{"formula": "monoclinic NaInGa2I4", "sg": "P2/m", "xc": "r2SCAN+rVV10", "V_zz(Na) [×10²¹ V/m²]": 0.058, "EFG asymmetry parameter η at the Na site": 0.92, "Na quadrupolar coupling constant C_Q (absolute value) [MHz]": 0.146, "highest-frequency Na NQR line [MHz]": 0.082, "V_zz(In) [×10²¹ V/m²]": -0.48, "EFG asymmetry parameter η at the In site": 0.70}
{"formula": "Y3NiZn3", "sg": "Imm2", "xc": "r2SCAN", "V_zz(Ni) [×10²¹ V/m²]": 5.46, "EFG asymmetry parameter η at the Ni site": 0.50, "Ni quadrupolar coupling constant C_Q (absolute value) [MHz]": 21.4, "highest-frequency Ni NQR line [MHz]": 11.1}
{"formula": "tetragonal Ba2Sr4Bi3F2", "sg": "I4/mmm", "xc": "r2SCAN+rVV10", "V_zz(Ba) [×10²¹ V/m²]": 2.92, "EFG asymmetry parameter η at the Ba site": 0.00, "Ba quadrupolar coupling constant C_Q (absolute value) [MHz]": 16.7, "highest-frequency Ba NQR line [MHz]": 8.34, "V_zz(Sr) [×10²¹ V/m²]": 3.76, "EFG asymmetry parameter η at the Sr site": 0.23}
{"formula": "tetragonal Ba4IrAu", "sg": "I4/mcm", "xc": "r2SCAN", "V_zz(Ba) [×10²¹ V/m²]": -1.45, "Ba quadrupolar coupling constant C_Q (absolute value) [MHz]": 8.29, "highest-frequency Ba NQR line [MHz]": 4.45}
{"formula": "BiInS2", "sg": "P21/m", "xc": "r2SCAN+rVV10", "V_zz(Bi) [×10²¹ V/m²]": -30.7, "EFG asymmetry parameter η at the Bi site": 0.37, "Bi quadrupolar coupling constant C_Q (absolute value) [MHz]": 313, "highest-frequency Bi NQR line [MHz]": 51.6, "V_zz(In) [×10²¹ V/m²]": -16.6, "EFG asymmetry parameter η at the In site": 0.40}
{"formula": "hexagonal Ti4C2SbSe", "sg": "P-6m2", "xc": "r2SCAN", "V_zz(Se) [×10²¹ V/m²]": 5.18, "EFG asymmetry parameter η at the Se site": 0.00}
{"formula": "orthorhombic Y3ScSb4", "sg": "Cmmm", "xc": "r2SCAN+rVV10", "V_zz(Sc) [×10²¹ V/m²]": -0.04}
{"formula": "triclinic C15H16ClNO2S", "sg": "P-1", "xc": "r2SCAN+rVV10", "V_zz(N) [×10²¹ V/m²]": -10.1, "EFG asymmetry parameter η at the N site": 0.32, "N quadrupolar coupling constant C_Q (absolute value) [MHz]": 4.98, "highest-frequency N NQR line [MHz]": 4.13, "V_zz(S) [×10²¹ V/m²]": 3.48, "EFG asymmetry parameter η at the S site": 0.26}
{"formula": "cubic Sc6Mg2CS", "sg": "Fm-3m", "xc": "r2SCAN", "V_zz(Sc) [×10²¹ V/m²]": -6.30, "EFG asymmetry parameter η at the Sc site": 0.00, "Sc quadrupolar coupling constant C_Q (absolute value) [MHz]": 33.5, "highest-frequency Sc NQR line [MHz]": 7.18, "V_zz(Mg) [×10²¹ V/m²]": 0.00, "V_zz(C) [×10²¹ V/m²]": 0.00}
{"formula": "Pd8Si2Sb", "sg": "C2/m", "xc": "r2SCAN", "V_zz(Si) [×10²¹ V/m²]": -1.02, "EFG asymmetry parameter η at the Si site": 0.07, "V_zz(Sb) [×10²¹ V/m²]": -10.8, "EFG asymmetry parameter η at the Sb site": 0.86, "Sb quadrupolar coupling constant C_Q (absolute value) [MHz]": 142, "highest-frequency Sb NQR line [MHz]": 38.3}
{"formula": "AuCd-type NbPt", "xc": "r2SCAN", "V_zz(Nb) [×10²¹ V/m²]": -4.23, "EFG asymmetry parameter η at the Nb site": 0.22, "Nb quadrupolar coupling constant C_Q (absolute value) [MHz]": 32.8, "highest-frequency Nb NQR line [MHz]": 5.44}
{"formula": "orthorhombic La2Ni3Ga2", "sg": "Cmcm", "xc": "r2SCAN", "V_zz(Ga) [×10²¹ V/m²]": 3.69, "EFG asymmetry parameter η at the Ga site": 0.95, "Ga quadrupolar coupling constant C_Q (absolute value) [MHz]": 15.3, "highest-frequency Ga NQR line [MHz]": 8.70}
{"formula": "rhombohedral BaPt2Cu", "sg": "R-3m", "xc": "r2SCAN", "V_zz(Ba) [×10²¹ V/m²]": -16.3, "EFG asymmetry parameter η at the Ba site": 0.00, "Ba quadrupolar coupling constant C_Q (absolute value) [MHz]": 92.8, "highest-frequency Ba NQR line [MHz]": 46.4, "V_zz(Cu) [×10²¹ V/m²]": 4.72, "EFG asymmetry parameter η at the Cu site": 0.00}
{"formula": "tetragonal C2HK5N4", "sg": "P4/ncc", "xc": "r2SCAN+rVV10", "V_zz(C) [×10²¹ V/m²]": -3.85, "EFG asymmetry parameter η at the C site": 0.01, "V_zz(N) [×10²¹ V/m²]": 1.02, "EFG asymmetry parameter η at the N site": 0.32, "N quadrupolar coupling constant C_Q (absolute value) [MHz]": 0.503, "highest-frequency N NQR line [MHz]": 0.418}
{"formula": "Ni2RhBi4", "sg": "C2/m", "xc": "r2SCAN", "V_zz(Ni) [×10²¹ V/m²]": -1.67, "EFG asymmetry parameter η at the Ni site": 0.86, "Ni quadrupolar coupling constant C_Q (absolute value) [MHz]": 6.54, "highest-frequency Ni NQR line [MHz]": 3.65, "V_zz(Rh) [×10²¹ V/m²]": -2.36, "EFG asymmetry parameter η at the Rh site": 0.55}
{"formula": "tetragonal YInGa2", "sg": "P4/mmm", "xc": "r2SCAN", "V_zz(Ga) [×10²¹ V/m²]": 7.39, "EFG asymmetry parameter η at the Ga site": 0.23, "Ga quadrupolar coupling constant C_Q (absolute value) [MHz]": 30.5, "highest-frequency Ga NQR line [MHz]": 15.4}
{"formula": "tetragonal CaCu6As4", "sg": "I4/mmm", "xc": "r2SCAN", "V_zz(Ca) [×10²¹ V/m²]": -0.02}
{"formula": "tetragonal Nb6MoCo", "sg": "I4/mmm", "xc": "r2SCAN", "V_zz(Mo) [×10²¹ V/m²]": -10.4, "EFG asymmetry parameter η at the Mo site": 0.00, "Mo quadrupolar coupling constant C_Q (absolute value) [MHz]": 5.55, "highest-frequency Mo NQR line [MHz]": 1.67, "V_zz(Co) [×10²¹ V/m²]": -0.81, "EFG asymmetry parameter η at the Co site": 0.00}
{"formula": "orthorhombic ordered Ba0.5Sr0.5ZrO3", "sg": "Cmmm", "xc": "r2SCAN", "V_zz(Ba) [×10²¹ V/m²]": 9.93, "EFG asymmetry parameter η at the Ba site": 0.22, "Ba quadrupolar coupling constant C_Q (absolute value) [MHz]": 56.7, "highest-frequency Ba NQR line [MHz]": 28.6, "V_zz(Sr) [×10²¹ V/m²]": 5.51, "EFG asymmetry parameter η at the Sr site": 0.28}
{"formula": "orthorhombic ordered Na0.5Li1.5Ge", "sg": "Pnma", "xc": "r2SCAN", "V_zz(Na) [×10²¹ V/m²]": -0.89, "EFG asymmetry parameter η at the Na site": 0.42, "Na quadrupolar coupling constant C_Q (absolute value) [MHz]": 2.24, "highest-frequency Na NQR line [MHz]": 1.15}
{"formula": "orthorhombic Ba2HfS4", "sg": "Pnma", "xc": "r2SCAN+rVV10", "V_zz(Hf) [×10²¹ V/m²]": -11.8, "EFG asymmetry parameter η at the Hf site": 0.04, "Hf quadrupolar coupling constant C_Q (absolute value) [MHz]": 958, "highest-frequency Hf NQR line [MHz]": 205}
{"formula": "monoclinic Y5O4(TeO3)2Cl3", "sg": "C2/m", "xc": "r2SCAN", "V_zz(Te) [×10²¹ V/m²]": -49.3, "EFG asymmetry parameter η at the Te site": 0.17}
{"formula": "YNiGa3", "sg": "Pnma", "xc": "r2SCAN", "V_zz(Y) [×10²¹ V/m²]": 3.53, "EFG asymmetry parameter η at the Y site": 0.94, "V_zz(Ni) [×10²¹ V/m²]": 1.13, "EFG asymmetry parameter η at the Ni site": 1, "Ni quadrupolar coupling constant C_Q (absolute value) [MHz]": 4.41, "highest-frequency Ni NQR line [MHz]": 2.55}
{"formula": "La3Cu9In2", "sg": "Immm", "xc": "r2SCAN", "V_zz(In) [×10²¹ V/m²]": 7.08, "EFG asymmetry parameter η at the In site": 0.58, "In quadrupolar coupling constant C_Q (absolute value) [MHz]": 132, "highest-frequency In NQR line [MHz]": 21.4}
{"formula": "hexagonal ZrTa6Sn6", "sg": "P6/mmm", "xc": "r2SCAN", "V_zz(Zr) [×10²¹ V/m²]": -3.76, "EFG asymmetry parameter η at the Zr site": 0.00, "Zr quadrupolar coupling constant C_Q (absolute value) [MHz]": 16.0, "highest-frequency Zr NQR line [MHz]": 4.80, "V_zz(Ta) [×10²¹ V/m²]": -35.2, "EFG asymmetry parameter η at the Ta site": 0.81}
{"formula": "tetragonal PdBiSb", "sg": "P4/nmm", "xc": "r2SCAN+rVV10", "V_zz(Pd) [×10²¹ V/m²]": 0.54, "EFG asymmetry parameter η at the Pd site": 0.00, "Pd quadrupolar coupling constant C_Q (absolute value) [MHz]": 8.58, "highest-frequency Pd NQR line [MHz]": 2.57, "V_zz(Bi) [×10²¹ V/m²]": 17.6, "EFG asymmetry parameter η at the Bi site": 0.00}
{"formula": "rhombohedral Na3Ag5Br8", "sg": "R-3m", "xc": "r2SCAN+rVV10", "V_zz(Na) [×10²¹ V/m²]": -0.039, "EFG asymmetry parameter η at the Na site": 0.71, "Na quadrupolar coupling constant C_Q (absolute value) [MHz]": 0.099, "highest-frequency Na NQR line [MHz]": 0.053}
{"formula": "tetragonal VCuAu2", "sg": "P4/mmm", "xc": "r2SCAN", "V_zz(V) [×10²¹ V/m²]": -0.71, "EFG asymmetry parameter η at the V site": 0.00, "V quadrupolar coupling constant C_Q (absolute value) [MHz]": 0.888, "highest-frequency V NQR line [MHz]": 0.190, "V_zz(Cu) [×10²¹ V/m²]": 1.20, "EFG asymmetry parameter η at the Cu site": 0.00}
{"formula": "PdTe2", "sg": "Pnnm", "xc": "r2SCAN+rVV10", "V_zz(Pd) [×10²¹ V/m²]": 1.51, "EFG asymmetry parameter η at the Pd site": 0.36, "Pd quadrupolar coupling constant C_Q (absolute value) [MHz]": 24.0, "highest-frequency Pd NQR line [MHz]": 7.04, "V_zz(Te) [×10²¹ V/m²]": 33.0, "EFG asymmetry parameter η at the Te site": 0.57}
{"formula": "Sc4PdCu2Ag", "sg": "R-3m", "xc": "r2SCAN", "V_zz(Pd) [×10²¹ V/m²]": 1.17, "EFG asymmetry parameter η at the Pd site": 0.00, "Pd quadrupolar coupling constant C_Q (absolute value) [MHz]": 18.6, "highest-frequency Pd NQR line [MHz]": 5.58, "V_zz(Cu) [×10²¹ V/m²]": -0.01, "V_zz(Ag) [×10²¹ V/m²]": -1.38}
{"formula": "tetragonal La4HfN5", "sg": "I4", "xc": "r2SCAN", "V_zz(La) [×10²¹ V/m²]": -10.3, "EFG asymmetry parameter η at the La site": 0.78, "La quadrupolar coupling constant C_Q (absolute value) [MHz]": 51.5, "highest-frequency La NQR line [MHz]": 10.3, "V_zz(Hf) [×10²¹ V/m²]": 27.3, "EFG asymmetry parameter η at the Hf site": 0.00}
{"formula": "Ca3Ir2Zn", "sg": "R-3c", "xc": "r2SCAN", "V_zz(Ca) [×10²¹ V/m²]": 3.14, "EFG asymmetry parameter η at the Ca site": 0.16, "Ca quadrupolar coupling constant C_Q (absolute value) [MHz]": 3.10, "highest-frequency Ca NQR line [MHz]": 0.663, "V_zz(Zn) [×10²¹ V/m²]": -10.7, "EFG asymmetry parameter η at the Zn site": 0.00}